Calculated properties

Task: estimate the r2SCAN+rVV10 result for FrFe2Te3 in Cmcm.
Answer: ΔE_hull 0.0 meV atom⁻¹, D_calc 5.94 g/cm^3 and formation energy per atom including spin-orbit coupling -0.494 eV per atom

Q: What does DFT-r2SCAN give for BaYCuSeS2 in Cmcm?
A: The ΔE_hull is 21 meV atom⁻¹, the E_coh is 5.00 eV per atom and the D_calc is 4.89 g/cm^3.

Q: What does r2SCAN+rVV10 give for double perovskite CuBiCs₂Cl₆?
A: The ΔE_hull is 2 meV atom⁻¹, the E_coh is 3.24 eV per atom, the D_calc is 4.42 g/cm^3 and the formation energy per atom including spin-orbit coupling is -1.594 eV per atom.

Q: What does DFT-r2SCAN give for NbBiSr₂O₆ in P4mm?
A: The ΔE_hull is 120 meV atom⁻¹, the E_coh is 5.55 eV per atom, the D_calc is 5.84 g/cm^3 and the formation energy per atom including spin-orbit coupling is -2.564 eV per atom.

Task: estimate the r2SCAN+rVV10 result for PtN₄H₁₂Cl₂ in I4/mmm.
Answer: ΔE_hull 7 meV atom⁻¹, E_coh 3.49 eV per atom, D_calc 2.64 g/cm^3 and formation energy per atom including spin-orbit coupling -0.542 eV per atom
When (Pt(NH3)4)Cl2 (phase not stated) is measured, the formation enthalpy is -728 kJ/mol (298.15 K).

Task: estimate the r2SCAN+U result for CoLi₃Na₂O₄ in Pnnm.
Answer: ΔE_hull 0.0 meV atom⁻¹ and D_calc 3.01 g/cm^3

Q: What does r2SCAN+U give for FeSr₂TlO₅ in Cmc2₁?
A: The ΔE_hull is 30 meV atom⁻¹, the D_calc is 6.69 g/cm^3 and the formation energy per atom including spin-orbit coupling is -2.129 eV per atom.

Q: What does r2SCAN+rVV10 give for C4H14Br4N2Pb in P-1?
A: The ΔE_hull is 49 meV atom⁻¹, the E_coh is 3.73 eV per atom, the D_calc is 3.17 g/cm^3 and the formation energy per atom including spin-orbit coupling is -0.431 eV per atom.